Computed values

| Formula | Space group | System | Theory | Result |
|---|---|---|---|---|
| Pt3AuO6 | Cmmm | - | r2SCAN meta-GGA | unscreened Drude plasma energy 2.13 eV; lowest principal unscreened plasma frequency 1.43 eV; energy of the lowest plasmon mode 0.76 eV; energy width of the transparent range above the plasmon 0.00 eV; opaque-surface solar absorptance α_sol 64 %; luminous transmittance of a 10 nm thick film 42 % |
| Cs2TlRuF6 | Fm-3m | - | r2SCAN shifted to the HSE06 gap | direct absorption coefficient at 589 nm 0.00 per μm; ideal solar cell efficiency for a 0.5 μm thick absorber with direct absorption only 0.4 % |
| Cs2LiYAt6 | Fm-3m | - | r2SCAN+rVV10 | average electron effective mass 1.40 m_e |
| Be2PN3 | Cmc21 | Cu on Be's site | r2SCAN with HSE06 band edges | E_ZPL (electron capture, initial charge 0) 3.46 eV; lattice relaxation energy for electron capture by the 0 charge state 0.62 eV; average vibrational quantum for electron capture by a centre of charge 0 99 meV; Huang–Rhys factor S (lower bound, electron capture, q = 0) 6.2; classical activation energy for non-radiative electron capture by a centre of charge 0 3.27 eV; emission maximum assuming radiative electron capture by a center of charge 0 2.84 eV |
| ZrPd2Mg | P63/mmc | - | DFT (PBEsol) | formation energy per atom -0.65 eV per atom |
| ordered Sc2ZnIn0.5Ga0.5 | R-3m | - | r2SCAN meta-GGA | total magnetic moment per atom 0.00 μB/atom |
| Tl3Mn2Cl7 | I4/mmm | - | r2SCAN+U+rVV10 | Néel temperature 75 K; magnetic ordering temperature in the mean-field approximation 147 K; Weiss temperature θ_W -175 K; energy span of the magnon dispersion 15 meV; fastest spin-wave speed 7.5 km s⁻¹ |
| Ag2GaAl4 | R-3m | - | r2SCAN meta-GGA | elastic tensor component C11 121 GPa; elastic tensor component C12 61.4 GPa; elastic tensor component C13 87.9 GPa; elastic tensor component C33 138 GPa; elastic tensor component C44 47.4 GPa; elastic tensor component C14 -13.2 GPa |